alpha-MoSi2 was studied in DFT-r2SCAN, where its cell volume (Z = 2) equals 80.54 Å³.
Within DFT-r2SCAN, RbK2Pt8 (P63/mmc) is found to have a cell volume of 446.2 Å³ and a number of atoms in the cell of 22.
MoCr2Pb6 (C222) was studied in DFT-PBE (remark: not the ground state; doubtful), where its cell volume (18 atoms) equals 449.7 Å³.
Within DFT-r2SCAN, Lu6TaBi2 (P-62m, No. 189) is found to have a cell volume of 247.0 Å³ and a number of atoms in the cell of 9.
KHBr2 (P6_3/mmc, No. 194) was studied in r2SCAN+rVV10, where its cell volume equals 281.0 Å³ and its number of formula units Z equals 2.
HfSnS2Te2 (P-3m1, No. 164) was studied in vdW-DF2, where its cell volume equals 179.5 Å³, its number of formula units Z equals 1 and its volume per atom equals 29.91 Å³.
Cd2SnSiP4 (I-4) was studied in r2SCAN+rVV10, where its cell volume (16 atoms) equals 369.1 Å³.
Ba8Ti3Nb4O24 (P3m1, No. 156) was studied in DFT-HSE06, where its cell volume (39 atoms) equals 546.0 Å³ and its volume per atom equals 14.00 Å³.
Within DFT-r2SCAN, La2Mn2Cu15 (R-3m, No. 166) is found to have a cell volume (hexagonal axes) of 816.2 Å³ and a number of formula units Z of 3.
ZnMn3F8 (C222, No. 21) was studied in r2SCAN+U, where its cell volume equals 349.4 Å³ and its number of atoms in the cell equals 24.
Within MACE-MPA-0 (machine-learned potential), C (Fd-3m) is found to have a cell volume of 45.80 Å³ and a number of atoms in the cell of 8.
Ge2H6O2Te (Cmcm) was studied in r2SCAN+D3(BJ)-ATM, where its cell volume equals 626.2 Å³ and its number of atoms in the cell equals 44.